r2SCAN+rVV10 predicts that BiAsS₃ (Pmc2₁) has a total spin moment per formula unit of 0.00 μB.